Calculated properties

At the DFT-PBEsol level, Sn$_{2}$HfSiO$_{8}$ (space group Pmmm, no. 47) shows a cell volume V of 135.0 Å³ and a number of formula units Z of 1.

At the MACE-MPA-0 (machine-learned potential) level, Hg$_{5}$STe$_{4}$ (space group R3m, no. 160) shows a cell volume V (hexagonal axes) of 1053 Å³ and a number of formula units Z of 3.

At the AM05 level, NiRuSi$_{2}$ (space group P4/mmm, no. 123) shows a cell volume V of 46.42 Å³ and a number of atoms in the cell of 4.

According to DFT-HSE06, HgNaF$_{3}$ (space group R3c, no. 161) has a cell volume V (hexagonal axes) of 456.6 Å³ and a number of atoms in the cell of 30.

At the r²SCAN+rVV10 level, PdFe$_{2}$S$_{4}$ (space group P2/c, no. 13) shows a cell volume V (14 atoms) of 292.3 Å³.

At the PET-OMAD-S (machine-learned potential) level, LaCO (space group C2/m) shows a cell volume V (Z = 4) of 204.4 Å³ and a volume per atom of 17.03 Å³.

According to SevenNet-0 (machine-learned potential), GaAl$_{2}$P$_{2}$As (space group Imm2, no. 44) has a cell volume V (Z = 2) of 259.6 Å³.

According to DFT-r2SCAN, PtK$_{2}$RbO$_{4}$ (space group I$\bar{4}$m2, no. 119) has a cell volume V (Z = 2) of 290.7 Å³.

At the PET-MAD-S 1.6 (machine-learned potential) level, SnHg (space group Pm$\bar{3}$m, no. 221) shows a cell volume V (2 atoms) of 51.49 Å³ and a volume per atom of 25.75 Å³.

At the DFT-PBEsol level, ordered GaP$_{0.2}$As$_{0.2}$Sb$_{0.6}$ (space group R3m, no. 160) shows a cell volume V (hexagonal axes, 30 atoms) of 769.0 Å³.

At the DFT-r2SCAN level, MoTl$_{2}$Se$_{4}$ (space group P31m, no. 157) shows a cell volume V of 632.3 Å³ and a number of atoms in the cell of 21.

At the DFT-r2SCAN level, K$_{2}$SiS$_{3}$ (potassium metathiosilicate) (space group C2/m, no. 12) shows a cell volume V of 654.8 Å³, a number of atoms in the cell of 24 and a volume per atom of 27.28 Å³.

According to DFT (LDA), ScInTiSiO7 (space group P1) has a cell volume V (Z = 1) of 134.0 Å³.

According to DFT-r2SCAN, CeMg2Ni9 (space group R-3m) has a cell volume V (hexagonal axes) of 471.2 Å³, a number of atoms in the cell of 36 and a volume per atom of 13.09 Å³.

According to DFT-PBEsol, CeTeCl (space group P4/nmm, no. 129) has a cell volume V of 157.9 Å³ and a number of formula units Z of 2.

According to DFT-r2SCAN, NiS$_{2}$ (nickel disulfide) (space group Pnnm, no. 58) has a cell volume V (Z = 2) of 93.78 Å³.